With DFT-r2SCAN, we obtain for CuPt-ordered Ga<sub>0.5</sub>Al<sub>0.5</sub>As an average static dielectric constant of 11.8, a mean polar phonon frequency of 41 meV and a mean phonon frequency of 26 meV.
With DFT-r2SCAN, we obtain for Ba1 O6 Sb2 (P-31m) an average static dielectric constant of 9.1, a mean polar phonon frequency of 49 meV and a mean phonon frequency of 46 meV.